DFT results

1. NbSiO4 (#141): r2SCAN volume of the conventional unit cell (24 atoms) 256.3 Å³
2. SrMnCoP2 (#119): PBEsol cell volume V (Z = 2) 159.9 Å³
3. SrLa3Zn4 (#123): r2SCAN cell volume (Z = 1) 216.6 Å³
4. YGa (#63): HSE06+D3 unit cell volume 183.4 Å³, number of formula units Z 4